Computed values

Within r2SCAN, a (10-11) slab of AlTi3N2 MAX phase (terminated by Al (out of AlTiN) over Ti, TiN (out of AlTiN), Ti, N, AlN (out of AlTiN) and Ti and, on the other side, terminated by Ti (out of AlTiN) over N, Al (out of AlTiN), Ti, Ti, TiN (out of AlTiN) and N) is found to have a mean surface energy of 1.98 J/m² and a mean tensile surface stress averaged over directions of 2.2 N/m.
Within r²SCAN+rVV10, the (110) surface of Ag2In2TeSe3 (C2) (ending in Ag over Se and, on the other side, ending in Se over In) is found to have a mean surface energy of 0.46 J/m² and a mean tensile surface stress averaged over directions of 0.0 N/m.
A (11-21) slab of Sc3AgAl3Si2 (#189) (terminated by 2 Si over 2 Sc and, on the other side, terminated by AgAl over Sc) was studied in r2SCAN, where its mean surface energy equals 1.23 J/m² and its mean tensile surface stress averaged over directions equals 2.0 N/m.
Within r2SCAN, a (01-12) slab of Ca2YSbO6 (#148) (terminated by CaO over CaO and, on the other side, terminated by O over O and YSb) is found to have a mean surface energy of 1.23 J/m², a filled surface states above valence top of 0.41 eV, an empty surface states below conduction bottom of 1.34 eV and a mean tensile surface stress averaged over directions of 1.2 N/m.
A (101) slab of BaSr3Ir (#4) (terminated by Sr over Sr and Ir and, on the other side, terminated by Sr over Sr) was studied in r²SCAN+rVV10, where its mean surface energy equals 0.48 J/m² and its mean tensile surface stress averaged over directions equals 0.1 N/m.
Within r2SCAN, a (110) slab of weberite-type Gd3NbO7 (#20) (terminated by O over 2 O and, on the other side, terminated by O over O, O and O) is found to have a mean surface energy of 1.04 J/m², a filled surface states above valence top of 0.47 eV and a mean tensile surface stress averaged over directions of 1.7 N/m.
Within r2SCAN, a (100) slab of β-Ti3Au (terminated by Ti2Au over Ti and, on the other side, terminated by Ti over Ti2Au) is found to have a mean surface energy of 2.19 J/m² and a mean tensile surface stress averaged over directions of 2.0 N/m.
Within r2SCAN, a (101) slab of Ga2GeSe (#122) (terminated by a half-occupied layer of Ga over Ge and, on the other side, terminated by a half-occupied layer of Ga over Se) is found to have a mean surface energy of 0.75 J/m² and a mean tensile surface stress averaged over directions of 1.0 N/m.
A (001) slab of ordered CdGe0.5Si0.5As2 (#82) (terminated by a half-occupied layer of As over CdSi and, on the other side, terminated by a half-occupied layer of As over CdGe) was studied in r²SCAN+rVV10, where its mean surface energy equals 0.92 J/m² and its mean tensile surface stress averaged over directions equals 1.2 N/m.
Within r²SCAN+U, a (110) slab of SrMoSiO5 (#15) (terminated by SiO over O and, on the other side, terminated by Sr over O) is found to have a mean surface energy of 1.22 J/m², a filled surface states above valence top of 0.22 eV, an empty surface states below conduction bottom of 0.16 eV and a mean tensile surface stress averaged over directions of -0.8 N/m.
Within r2SCAN, a (001) slab of NbCuGa2 (#123) (terminated by NbCu over 2 Ga and, on the other side, terminated by 2 Ga over NbCu) is found to have a mean surface energy of 2.31 J/m² and a mean tensile surface stress averaged over directions of 2.5 N/m.
Within r2SCAN, a (001) slab of BaNiZrS3 (#63) (terminated by S over Zr and, on the other side, terminated by BaNiS over S) is found to have a mean surface energy of 0.73 J/m² and a mean tensile surface stress averaged over directions of 0.2 N/m.